crystal & symmetry & method & remark & bulk over shear modulus & longitudinal sound speed [km/s] & transverse sound speed [km/s] & mean sound speed [km/s] & Debye temperature [K] & minimum lattice thermal conductivity [W/(m K)] \\
\hline
ScHfAs₂ & I4₁/amd & r²SCAN & metallic, and in good metals electrons carry most of the heat & 1.59 & 5.18 & 3.03 & 3.36 & 369 & 0.85 \\
Sc₄C₂BiAs & P-6m2 & r²SCAN & metallic, and in good metals electrons carry most of the heat & 2.08 & 5.37 & 2.91 & 3.25 & 371 & 0.92 \\
BiMg₂O₄ & Fd-3m & r²SCAN & - & 3.05 & 5.58 & 2.66 & 3.00 & 386 & 1.1 \\
ScIr₄Al₃ & P4/mmm & r²SCAN & metallic, and in good metals electrons carry most of the heat & 2.10 & 5.35 & 2.89 & 3.22 & 396 & 1.1 \\